Computed values

Calculations on hexagonal LiO [P63/mmc] (-0.8% biaxial strain in the (0001) plane) with r2SCAN yield a lattice contribution to the thermal conductivity normal to the c axis at 300 K of 9.245 W/(m K).
With r2SCAN+rVV10, we obtain for cadmium cyanamide (01-12) (R-3m) with an iron diphosphide (010) (Pnnm) overlayer a W_sep of 0.472 J/m², a shortest film–substrate distance of 1.70 angstrom and an interface dipole (ID) of 1.12 eV.
Calculations on Ba2GeSbAs [P21/m, monoclinic] with r2SCAN+rVV10 yield a N(EF) with SOC of 0.11 per eV per atom.
Calculations on MgLuNO [Pmma] with MACE-MPA-0 (machine-learned potential) yield a lowest Γ-point phonon frequency excluding acoustic modes (imaginary reported as negative) of 72.68 cm⁻¹.